compound & symmetry & case & theory & remark & result & experiment \\
\hline
CaPt4Ga2Al & R-3m & - & r2SCAN & - & interband ε2 (0.5 eV) 47; interband ε2 (0.75 eV) 49; interband ε2 (1 eV) 36; interband ε2 (1.25 eV) 22; interband ε2 (1.5 eV) 20; interband ε2 (2 eV) 15 & - \\
hexagonal FeGe & P6/mmm & - & rev-vdW-DF2 & in its own antiferromagnetic order & net moment 0.00 μB/atom & FeGe (B20, P213): saturation moment per atom 0.5 μB (bulk, field-saturated helimagnet) \\
a-As21Se79 (at.%) & - & - & HSE06 & a learned potential made the glass & computed gap without tail states 2.230 eV & - \\
GexAg1−xS (x = 0.75) & Pnma & random-alloy phase & r2SCAN+rVV10 & The cell didn't keep the structure that is given, since its atoms moved up to 1.5 Å from their sites and it was strained by 4%, so its values are those of a distorted form & mean lengths of the given structures bonds (Ge–S) 2.44 Å; mean lengths of the given structures bonds (Ag–S) 2.86 Å & - \\